First-principles data

HSE06, on the structure from r2SCAN, of the electrons alone, at long wavelengths gives RuAg2CO2F6 [P-1, triclinic] a refractive index n (HSE06) of 1.526 and a HSE06-calculated refractive-index anisotropy Δn of 0.200.
DFT-r2SCAN gives WMoBaO6 [P-31m, trigonal] an electronic DOS in a window of about ±0.4 eV centered on the Fermi energy of 0.464 states/eV per atom, a maximum local spin moment of 1.148 μ_B and a total-energy difference E − E(ordered P312) of 57.32 meV per atom.
DFT-HSE06 predicts that La on Ti's site in rhombohedral BaTiO3 [R3m] (remark: further charges may be stable) has a ZPL energy for electron capture by the 0 charge state of 3.65 eV, a structural relaxation energy after a defect of charge 0 captures an electron of 1.28 eV, a mean phonon energy of the q → q − 1 electron-capture transition with q = 0 of 52 meV, a lower bound on the Huang–Rhys factor S for electron capture in charge state 0 of 24.7, a classical ΔE_b for nonradiative electron capture at charge 0 of 1.09 eV and a peak emission energy E_em for electron capture at charge 0 (if radiative) of 2.37 eV.
HSE06+SOC predicts that holes in KAs4O6Br [P6/mmm, hexagonal] has a max. power factor/τ (T = 300 K) of 16 ×10¹⁰ W/(m K² s), a max. power factor/τ (T = 600 K) of 32 ×10¹⁰ W/(m K² s) and a max. power factor/τ (T = 900 K) of 39 ×10¹⁰ W/(m K² s).